Task: estimate the HSE result for tetragonal Y2AgAu3In2 (P-4m2, #115).
Answer: theoretical Eg 0.00 eV

Q: What does HSE give for BaErMn2O5 (P4/nmm) (remark: 4f levels left out)?
A: The theoretical Eg is 0.84 eV.

Task: estimate the HSE result for monoclinic PbAl2I2Br6 (C2/m, #12).
Answer: theoretical Eg 3.96 eV

Q: What does HSE give for triclinic SrAg2NpBr8 (P-1, #2)?
A: The theoretical Eg is 2.05 eV.

Q: What does MS-PBEl give for tetragonal CaNiPdGeSi (P4/nmm, #129) ((1+1) SL)?
A: The theoretical Eg is 0.00 eV.

Task: estimate the HSE result for tetragonal MgAg2SnS4 (I-42m, #121).
Answer: theoretical Eg 1.64 eV

Task: estimate the r2SCANh result for Tl3BaSr8Nb12O39N (Pm) (no spin).
Answer: theoretical Eg 2.29 eV

Q: What does HISS+SOC give for triclinic Ag2CdSnSTe3 (P1, #1)?
A: The theoretical Eg is 1.12 eV.

Q: What does BEEF-vdW give for monoclinic Os3Pd4 (C2/m, #12)?
A: The theoretical Eg is 0.00 eV.

Task: estimate the HSE result for tetragonal CaBi2Cu2O4Se2 (I4/mmm, #139).
Answer: theoretical Eg 0.00 eV

Q: What does HSE give for monoclinic Ba4MgU3O12 (C2/m, #12)?
A: The theoretical Eg is 1.75 eV.

Task: estimate the r²SCAN result for tetragonal Ti2RhIn (P4/mmm, #123).
Answer: theoretical Eg 0.00 eV